Simulation summary

IrPdNi4Ge4Si2 in I4mm was studied in vdW-DF-cx, where its unit cell volume equals 333.6 Å³ and its number of formula units Z equals 2.
Within r²SCAN+D4, Bi4As2Te3 in P-3m1 is found to have a unit cell volume of 282.2 Å³, a number of formula units Z of 1 and a volume per atom of 31.36 Å³.
Within r2SCAN, Ag3F in Pmm2 is found to have a unit cell volume of 64.20 Å³ and a number of atoms in the cell of 4.
the lanthanum titanium tantalum germanide LaTiTaGe2 in #119 was studied in r2SCAN, where its unit cell volume (10 atoms) equals 206.8 Å³ and its volume per atom equals 20.68 Å³.